First-principles data

tetragonal Zr$_{4}$MnRu$_{3}$ (P4/mmm, tetragonal)
functional: r²SCAN
interband ε$_{2}$ at 3 eV: 17
interband ε$_{2}$ at 5 eV: 13

orthorhombic NbZn$_{5}$ (Cmmm, orthorhombic)
functional: r²SCAN
interband ε$_{2}$ at 0.5 eV: 16
interband ε$_{2}$ at 0.75 eV: 17
interband ε$_{2}$ at 1 eV: 18
interband ε$_{2}$ at 1.25 eV: 21
interband ε$_{2}$ at 1.5 eV: 20
interband ε$_{2}$ at 2 eV: 21

hexagonal Zr$_{3}$PtAu$_{2}$Al$_{3}$ (P$\bar{6}$2m, hexagonal)
functional: r²SCAN
interband ε$_{2}$ at 0.5 eV: 24
interband ε$_{2}$ at 0.75 eV: 37
interband ε$_{2}$ at 1 eV: 37
interband ε$_{2}$ at 1.25 eV: 33
interband ε$_{2}$ at 1.5 eV: 24
interband ε$_{2}$ at 2 eV: 23

tetragonal Rb$_{3}$Pa$_{2}$H$_{2}$O$_{5}$ (I4/mmm, tetragonal)
functional: r²SCAN
interband ε$_{2}$ at 3 eV: 0.03
interband ε$_{2}$ at 5 eV: 2.9

orthorhombic Sc$_{2}$Ni$_{4}$Al$_{3}$ (Cmce, orthorhombic)
functional: r²SCAN
interband ε$_{2}$ at 3 eV: 11
interband ε$_{2}$ at 5 eV: 6.7

TaVRh (Amm2)
functional: r²SCAN
interband ε$_{2}$ at 0.5 eV: 110
interband ε$_{2}$ at 0.75 eV: 69
interband ε$_{2}$ at 1 eV: 54
interband ε$_{2}$ at 1.25 eV: 47
interband ε$_{2}$ at 1.5 eV: 39
interband ε$_{2}$ at 2 eV: 32

monoclinic BaVN$_{3}$ (P2$_{1}$/m, monoclinic)
functional: r²SCAN
interband ε$_{2}$ at 0.5 eV: 3.8
interband ε$_{2}$ at 0.75 eV: 5.0
interband ε$_{2}$ at 1 eV: 5.5
interband ε$_{2}$ at 1.25 eV: 7.7
interband ε$_{2}$ at 1.5 eV: 11
interband ε$_{2}$ at 2 eV: 8.5

cubic YPdAgAu (F$\bar{4}$3m, cubic)
functional: r²SCAN
interband ε$_{2}$ at 3 eV: 7.5
interband ε$_{2}$ at 5 eV: 8.0

Sc8GeP3Se4 (R-3m)
functional: r²SCAN
interband ε$_{2}$ at 0.5 eV: 2.4
interband ε$_{2}$ at 0.75 eV: 1.1
interband ε$_{2}$ at 1 eV: 2.7
interband ε$_{2}$ at 1.25 eV: 5.0
interband ε$_{2}$ at 1.5 eV: 6.8
interband ε$_{2}$ at 2 eV: 8.8

La2PdCuGe4 (Amm2)
functional: r²SCAN
interband ε$_{2}$ at 0.5 eV: 76
interband ε$_{2}$ at 0.75 eV: 49
interband ε$_{2}$ at 1 eV: 42
interband ε$_{2}$ at 1.25 eV: 28
interband ε$_{2}$ at 1.5 eV: 21
interband ε$_{2}$ at 2 eV: 18

orthorhombic Ba$_{3}$Al$_{2}$SnSi (Imm2, orthorhombic)
functional: r²SCAN
interband ε$_{2}$ at 3 eV: 13
interband ε$_{2}$ at 5 eV: 5.5

orthorhombic Zr$_{5}$Ga$_{2}$Sn$_{2}$ (Cmce, orthorhombic)
functional: r²SCAN
interband ε$_{2}$ at 0.5 eV: 53
interband ε$_{2}$ at 0.75 eV: 29
interband ε$_{2}$ at 1 eV: 30
interband ε$_{2}$ at 1.25 eV: 26
interband ε$_{2}$ at 1.5 eV: 21
interband ε$_{2}$ at 2 eV: 16